Simulation summary

r²SCAN predicts that KCuC2 (space group P42/mmc) has a nearest neighbours (C–C) of 1.25 Å, a nearest neighbours (Cu–C) of 1.82 Å and a nearest neighbours (K–C) of 3.15 Å.

r2SCAN+rVV10 with HSE06 band edges gives MoS2 (0001) [P63/mmc] covered by ScF3 (110) [Pm-3m] a valence offset (film less substrate) of -6.90 eV and a conduction offset (film less substrate) of 0.451 eV.